When rhombohedral Sn2Si5C6Ge (No. 160) (under an applied pressure of 5 GPa) is calculated with SevenNet-0 (machine-learned potential), the mean atomic volume is 12.9 A^3/atom.

When tetragonal La2YPt4Ga3 (No. 115) is calculated with DFT-r2SCAN, the plasma energy is 3.86 eV, the r.m.s. Fermi speed is 4.62 ×10⁵ m/s, the figure of merit ρ0λ is 15.9 ×10⁻¹⁶ Ω m², the lowest free-carrier plasma energy is 2.35 eV, the largest intraband plasma frequency is 4.42 eV and the ρλ product along the best axis is 11.9 ×10⁻¹⁶ Ω m².

We ran DFT-HSE06 on La2NCl (R-3m) and found that its lowest optical phonon frequency at Γ (imaginary shown as negative) is 109.4 cm⁻¹.

We ran DFT-r2SCAN on triclinic RuMo2S4 (No. 2) and found that its Bader volume averaged over Ru sites is 13.5 Å³, its Bader volume averaged over Mo sites is 12.6 Å³ and its Bader volume averaged over S sites is 24.5 Å³.

When monoclinic Tl2Cu2HfS4 (No. 12) is calculated with DFT-r2SCAN, the splitting of the top two valence bands is 0.28 eV.

When tetragonal MoNi (No. 123) is calculated with DFT-r2SCAN, the lowest optical phonon frequency at Γ (imaginary shown as negative) is 179.9 cm⁻¹, the phonon-limited basal-plane resistivity at 300 K is 14.79 μΩ·cm, the c-axis electron-phonon resistivity at 300 K is 19.93 μΩ·cm, the EPC constant λ is 0.701 and the electronic mean free path ℓ at 300 K is 4.571 nm.

When monoclinic Cu7Pd24InS14 (001) (No. 8) is calculated with DFT-r2SCAN (remark: on the Pd2InS side of (001), next to Pd), the activation barrier Ea for H2(ads) dissociation calculated with the r2SCAN functional is 0.28 eV, the H2 dissociation TS energy (r2SCAN) is -0.15 eV and the final-state energy for H2 dissociation onto adjacent sites (r2SCAN) is -0.44 eV.

We ran PBEsol+DMFT on a neutral Mn-on-Ti antisite in TiMnCoSn (F-43m) (32-atom cell) and found that its maximum PM-phase persistent d-shell moment is 3.211 Bohr magnetons and its largest equal-time local magnetic moment of any d shell is 3.431 Bohr magnetons.

We ran DFT-r2SCAN on tetragonal Cu3Au12In (No. 123) and found that its CIELAB lightness L* is 81, its a* (CIELAB colour) is 16, its color parameter b* is 11 and its CIELAB chroma C* is 19.

We ran HSE06 with spin–orbit coupling on n-type carriers in tetragonal Ca3SnTe4 (No. 123) and found that its maximum PF/τ at 300 K is 12 ×10¹⁰ W/(m K² s), its maximum PF/τ at 600 K is 36 ×10¹⁰ W/(m K² s) and its maximum PF/τ at 900 K is 66 ×10¹⁰ W/(m K² s).

When Sc3Zr4Ti (Pmm2) is calculated with DFT-r2SCAN, the plasma energy is 2.85 eV, the r.m.s. Fermi speed is 2.59 ×10⁵ m/s, the figure of merit ρ0λ is 16.7 ×10⁻¹⁶ Ω m², the lowest free-carrier plasma energy is 1.54 eV, the largest intraband plasma frequency is 3.75 eV and the ρλ product along the best axis is 10.4 ×10⁻¹⁶ Ω m².

We ran r²SCAN with spin–orbit coupling on electrons in BaPdO3 (P63mc) and found that its maximum PF/τ at 300 K is 18 ×10¹⁰ W/(m K² s), its maximum PF/τ at 600 K is 28 ×10¹⁰ W/(m K² s) and its maximum PF/τ at 900 K is 30 ×10¹⁰ W/(m K² s).

We ran HSE06 with spin–orbit coupling on monoclinic YCu2ScTe4 (No. 10) and found that its undoped electrical conductivity over relaxation time along the third principal axis at 300 K is 4.4e-05 ×10¹⁸ per Ω m s, its undoped electrical conductivity over relaxation time along the third principal axis at 600 K is 0.016 ×10¹⁸ per Ω m s and its undoped electrical conductivity over relaxation time along the third principal axis at 900 K is 0.17 ×10¹⁸ per Ω m s.

When monoclinic RbSrVSe4 (No. 11) is calculated with r²SCAN+rVV10, the nearest-neighbour V–Se distance is 2.26 angstrom, the nearest-neighbour Sr–Se distance is 3.12 angstrom and the nearest-neighbour Rb–Se distance is 3.46 angstrom.

When tetragonal MgIn4Sn4 (No. 139) is calculated with DFT-r2SCAN, the absorption cross section per unit volume of a small sphere in water from 400 to 700 nm is 4.5 μm²/μm³ and the absorption cross section per unit volume of a small sphere in water from 700 to 1350 nm is 1.3 μm²/μm³.

We ran DFT-HSE06 on monoclinic NaPdCl4 (No. 14) and found that its calculated smallest valence-to-conduction band separation at the same k-point is 2.01 eV.

When tetragonal Ag5ZnAs (No. 123) is calculated with DFT (LDA), the N(E) within ~0.4 eV of EF is 0.326 states/eV per atom.

We ran DFT-HSE06 on N on O's site next to interstitial H in InGaZnO4 (P2/m) (an ordered alloy) and found that its metastable charge-state transition level (+1/0) referenced to the VBM is 0.62 eV and its metastable charge-state transition level (+1/0) under the CBM is 2.36 eV.

We ran r²SCAN+rVV10 on a cubic SrTiO3(100)/monoclinic TiS3(001) junction, coincidence cell 3 and found that its shortest film–substrate distance is 3.14 angstrom.

When Zr3Ge2As (I-4m2) is calculated with DFT-r2SCAN, the compression modulus is 124 GPa.

We ran r²SCAN shifted to the HSE06 gap on triclinic CdGe2O5 (No. 2) and found that its refractive index for 589 nm light polarised at an angle of 53° to the b-axis is 1.90, its refractive index (589 nm, 43° from c) is 1.93 and its refractive index at 589 nm in a direction 40° from the a axis is 1.95.

We ran DFT-r2SCAN on cubic Cr3Si (No. 225) (+1.6% axial strain along [001] at fixed cross-section) (remark: doubtful) and found that its lowest optical phonon frequency at Γ (imaginary shown as negative) is 200.8 cm⁻¹.

When monoclinic Fr6H5F (No. 12) is calculated with r²SCAN+rVV10, the n(H 1s) per atom summed over filled states is 1.6, the H 1s-band center vs. VBM (occupied states) is -0.65 eV, the n(F 2p) per atom summed over filled states is 5.8 and the F 2p-band center vs. VBM (occupied states) is -3.42 eV.

We ran r²SCAN with spin–orbit coupling on hole-type charge carriers in monoclinic La2BiO5 (No. 14) (remark: The undoped crystal's own electrons and holes change the coefficient by 10 μV/K or more up to 10²⁰ per cm³ at 300 K, up to 10²⁰ at 600 K and up to 10²¹ at 900 K, and the second set's often at heavier doping and lower temperature too. Those values, of which some even have their sign reversed, hang on the gap, and on giving electrons and holes the same relaxation time. r2SCAN usually makes a gap too narrow. HSE06 gives these bands a gap of 0.11 eV) and found that its S at carrier concentration 1e+18 cm⁻³ and T = 300 K is -6 μV K⁻¹, its S at carrier concentration 1e+19 cm⁻³ and T = 300 K is 19 μV K⁻¹, its S at carrier concentration 1e+20 cm⁻³ and T = 300 K is 114 μV K⁻¹ and its S at carrier concentration 1e+21 cm⁻³ and T = 300 K is 38 μV K⁻¹.

We ran DFT-r2SCAN on orthorhombic HfNb2C3 (No. 71) and found that its N(EF) with SOC is 0.29 per eV per atom and its spin-orbit-corrected cohesive energy E_coh is 7.73 eV/atom.

When BaPb2Sn3Se6 (C2/m) is calculated with r²SCAN+rVV10, the Bader volume averaged over Ba sites is 27.0 Å³, the Bader volume averaged over Pb sites is 26.3 Å³, the Bader volume averaged over Sn sites is 24.7 Å³ and the Bader volume averaged over Se sites is 33.1 Å³.

When monoclinic CsKCAs2 (No. 8) (periodic 3/3 multilayer) is calculated with r²SCAN+D3(BJ), the mean atomic volume is 35.3 A^3/atom.

When monoclinic AgIn23Sb8S48 (No. 6) is calculated with HSEsol, the calculated band gap in the presence of spin-orbit coupling is 1.85 eV, the crystallographic density Dx is 4.68 g/cm³ and the E_hull (compound itself excluded from the hull) is 61 meV/atom.

When orthorhombic CuInZrTe3 (No. 63) is calculated with r²SCAN+rVV10, the nearest-neighbour Cu–Te distance is 2.59 angstrom, the nearest-neighbour Zr–Te distance is 2.91 angstrom and the nearest-neighbour In–Te distance is 3.32 angstrom.

We ran DFT-r2SCAN on cubic ScFe22B6 (No. 225) and found that its n(Sc 3d) per atom summed over filled states is 2.1, its mean energy of the filled scandium 3d states measured from the Fermi level is -2.61 eV, its n(Fe 3d) per atom summed over filled states is 6.7, its mean energy of the filled iron 3d states measured from the Fermi level is -2.75 eV, its n(B 2p) per atom summed over filled states is 2.9 and its mean energy of the filled boron 2p states measured from the Fermi level is -4.31 eV.

When cubic Si31C33 (No. 215) is calculated with DFT-r2SCAN, the calculated band gap is 1.70 eV.

When tetragonal Ca4RhAu (No. 123) is calculated with DFT-r2SCAN, the n(Rh 4d) per atom summed over filled states is 9.1, the mean energy of the filled rhodium 4d states measured from the Fermi level is -1.68 eV, the n(Au 5d) per atom summed over filled states is 9.9 and the mean energy of the filled gold 5d states measured from the Fermi level is -4.98 eV.